First-principles data

| formula | space group | method | unit-cell volume (14 atoms) [Å³] |
|---|---|---|---|
| Pt2CoGe4 | C2/m | r2SCAN meta-GGA | 224.1 |